[Stillinger-Weber (force field)] Cd3Hg2S4Te (R3m): volume of the unit cell (hexagonal axes) = 793.0 Å³, number of formula units Z = 3
[r²SCAN] SrCaP2O7 (C2): conventional cell volume (22 atoms) = 303.2 Å³, volume per atom = 13.78 Å³
[r2SCAN+rVV10] CsBaBi (P4/nmm): cell volume (6 atoms) = 322.6 Å³
[HSE06] CaSiN2 (calcium silicon nitride) (Pna21): unit-cell volume = 198.2 Å³, number of formula units Z = 4